Simulation summary

r²SCAN+rVV10 with HSE06 band edges predicts that Cl-site O in C7H6Cl2N4 (P21/c) (crystallographic site 4e, x/a = 0.39, y/b = 0.1, z/c = 0.78) has a number of unpaired electrons per defect of charge 0 of 1 and a number of unpaired electrons per defect of charge -1 of 0.00. r²SCAN+rVV10 with HSE06 band edges predicts that F on S's site in PdGeSeS2 (C2/m) (site 4i at 0.13 0 0.96) has a number of unpaired electrons per defect of charge +1 of 0.00, a number of unpaired electrons per defect of charge 0 of 1 and a number of unpaired electrons per defect of charge -1 of 0.00. r²SCAN with HSE06 band edges gives In vacancy in CuAuIn2S4 (Fmm2) a number of unpaired electrons per defect of charge 0 of 1, a number of unpaired electrons per defect of charge -2 of 1 and a number of unpaired electrons per defect of charge -3 of 0.00. r²SCAN with HSE06 band edges predicts that Si-site Co in 8H-silicon carbide (P63mc) (2b site (1/3, 2/3, 0.12)) has a number of unpaired electrons per defect of charge +1 of 0.00, a number of unpaired electrons per defect of charge 0 of 1, a number of unpaired electrons per defect of charge -1 of 2 and a number of unpaired electrons per defect of charge -2 of 3. r²SCAN with HSE06 band edges predicts that Cl vacancy in ErMoO4Cl (C2/m) (remark: further charges may be stable) has a number of unpaired electrons per defect of charge +1 of 0.00 and a number of unpaired electrons per defect of charge 0 of 1. r²SCAN with HSE06 band edges predicts that Cu-site Cr in Cu2SrGeS4 (P3221) has a number of unpaired electrons per defect of charge +1 of 4 and a number of unpaired electrons per defect of charge 0 of 5. r²SCAN with HSE06 band edges gives Ca-site Li in baghdadite (ZrCa3Si2O9) (crystallographic site 4e, x/a = 0.36, y/b = 0.08, z/c = 0.39) (remark: further charges may be stable) a number of unpaired electrons per defect of charge 0 of 1 and a number of unpaired electrons per defect of charge -1 of 0.00. r²SCAN with HSE06 band edges gives Zr-site Ta in orthorhombic-I zirconium dioxide a number of unpaired electrons per defect of charge +1 of 0.00, a number of unpaired electrons per defect of charge 0 of 1 and a number of unpaired electrons per defect of charge -1 of 2.